| Formula | Symmetry | Functional | CIELAB lightness L* | CIELAB a* | b* (CIELAB color) | Chroma in the CIE L*a*b* colour space |
|---|---|---|---|---|---|---|
| Hf4SnC2Bi | P-6m2, #187 | r2SCAN meta-GGA | 76 | 1 | 1 | 1 |
| Ti2NiZn3 | P6/mmm, #191 | r2SCAN meta-GGA | 80 | -1 | 4 | 4 |
| Ba3Ag9Zn2 | Immm, #71 | r2SCAN meta-GGA | 83 | 2 | 2 | 2 |
| TiCoNiGe | F-43m, #216 | r2SCAN meta-GGA | 72 | -3 | -4 | 5 |
| Sc2Pt4InSi | Amm2, #38 | r2SCAN meta-GGA | 75 | -1 | 6 | 6 |
| BaRh2Sn2 | I4/mmm, #139 | r2SCAN meta-GGA | 76 | 0.00 | 2 | 2 |
| CaZn6Ga6 | Immm, #71 | r2SCAN meta-GGA | 91 | 1 | -1 | 1 |
| La6RuGe2 | P-62m, #189 | r2SCAN meta-GGA | 78 | 0.00 | 0.00 | 1 |
| Pd2Cu5Zn | Pbam, #55 | r2SCAN meta-GGA | 84 | 2 | 7 | 7 |
| Ti6NbIr5 | Cmmm, #65 | r2SCAN meta-GGA | 83 | -1 | 8 | 8 |
| Zr2Ti3Ir | P63/mmc | r2SCAN meta-GGA | 79 | 5 | 6 | 8 |
| YScAsTe | R3m, #160 | r2SCAN+rVV10 | 65 | 3 | -1 | 3 |
| Mg5Ag3 | I4/mcm | r2SCAN meta-GGA | 94 | -1 | 0.00 | 1 |
| Ca2Pt3Ga4Sn | P-4m2, #115 | r2SCAN meta-GGA | 81 | -2 | 6 | 7 |
| LaGaSn | Cc, #9 | r2SCAN meta-GGA | 76 | 0.00 | -2 | 2 |
| Mg4IrAg2 | R-3m, #166 | r2SCAN meta-GGA | 85 | -4 | 0.00 | 4 |
| Ti2PtAl | F-43m, #216 | r2SCAN meta-GGA | 79 | -2 | -4 | 5 |
| Y2MnCoSi2 | P-4m2 | r2SCAN meta-GGA | 73 | 1 | 7 | 7 |
| LaMgPd4Al2 | R-3m, #166 | r2SCAN meta-GGA | 83 | 3 | 14 | 14 |
| TaBS | R-3m | r2SCAN+rVV10 | 69 | 3 | 1 | 3 |
| Pt3Cu3Ga2 | Pmmm, #47 | r2SCAN meta-GGA | 81 | 2 | 4 | 4 |
| Zr4CuP | P4/mcc, #124 | r2SCAN meta-GGA | 81 | -2 | 7 | 8 |
| LaPdGa2Al | I-4m2 | r2SCAN meta-GGA | 76 | 0.00 | -1 | 1 |
| ZrS | P4/nmm, #129 | r2SCAN meta-GGA | 82 | -2 | 6 | 7 |